Computed values

CaUAs$_2$ (R$\bar{3}$m)
functional: r²SCAN+rVV10
sizes of spin moments (with spin-orbit coupling, U): 1.94 μB

Mg$_2$ZnO$_3$ (P$\bar{3}$m1), V$_{\mathrm{O}}$
functional: the study of a defect (r²SCAN, against HSE06's band edges)
defect's formation energy in mid-gap, under the growth that favours it: 1.71 eV